DFT results

With PET-OMat-S (machine-learned potential), we obtain for CaMnSSe in R3m, No. 160 (remark: not the ground state) a cell volume (hexagonal axes, Z = 3) of 260.3 Å³.
With r2SCAN, we obtain for TiVO4 in Pmma, No. 51 a unit cell volume of 134.1 Å³ and a number of formula units Z of 2.
With PBE, we obtain for Cs4BiTaCl12 in P-3m1, No. 164 a unit cell volume (Z = 1) of 677.9 Å³.
Calculations on SiSn in I-4m2 with PBE yield a volume of the unit cell of 87.70 Å³ and a number of formula units Z of 2.
With r2SCAN, we obtain for HfRhIrPt in Pmmm, No. 47 a unit cell volume (4 atoms) of 61.60 Å³.
Calculations on MgZnSSe in Pmm2, No. 25 with PBE yield a cell volume of 93.30 Å³ and a number of formula units Z of 1.
With MACE-MPA-0 (machine-learned potential), we obtain for TaRuC2 in P-6, No. 174 a cell volume V of 135.4 Å³ and a number of atoms in the cell of 12.
Calculations on KNaAgSbS4 in I-4, No. 82 with r2SCAN+rVV10 yield a cell volume (16 atoms) of 409.9 Å³.